DFT results

formula & symmetry & theory & electronic specific heat coefficient C$_{el}$/T [mJ/(mol K²)] \\
\hline
cubic NbRhCo$_{4}$ & F$\bar{4}$3m & PBEsol+DMFT & 75.54 \\
tetragonal LuSc$_{3}$Ni$_{2}$Ga$_{2}$ & I4mm & PBEsol+DMFT & 12.160 \\